DFT results

[r2SCAN] hexagonal Y2Mo3N6 (space group P6_3/mcm): cell volume V = 259.6 Å³, number of atoms in the cell = 22
[r2SCAN] tetragonal In2GaP2As (space group I-4m2): unit cell volume = 295.9 Å³, number of formula units Z = 2, volume per atom = 24.66 Å³
[PBE] beta′-ZnAg (space group Pm-3m): cell volume V (Z = 1) = 31.70 Å³, volume per atom = 15.85 Å³
[r2SCAN] orthorhombic SrCaCu2 (space group Pmma): cell volume = 207.8 Å³, number of formula units Z = 2
[PET-OMAD-S (machine-learned potential)] CsInS2 (space group I4/mcm): unit cell volume = 466.7 Å³, number of atoms in the cell = 16, volume per atom = 29.17 Å³
[r2SCAN] orthorhombic IrAgIn2 (space group Pmmm): cell volume = 72.96 Å³, number of atoms in the cell = 4
[r2SCAN] Ba3(BO3)(PO4) (space group P63mc): unit-cell volume (24 atoms) = 388.6 Å³
[HSE06] monoclinic Pt5Li (space group C2/m): volume of the unit cell (Z = 2) = 175.0 Å³
[GFN1-xTB (tight binding)] trigonal Al2GaP2As (space group P3m1): cell volume = 131.7 Å³, number of formula units Z = 1
[MACE-MPA-0+D3(BJ) (machine-learned potential)] rhombohedral Al4NP3 (space group R3m): conventional cell volume (hexagonal axes) = 423.1 Å³, number of formula units Z = 3
[PET-MAD-S 1.6+D3(BJ) (machine-learned potential)] hexagonal AlBNAs (space group P-6m2): unit cell volume (4 atoms) = 68.46 Å³
[r2SCAN+U] monoclinic PrEuTiO4 (space group Pc): volume of the unit cell (Z = 8) = 780.1 Å³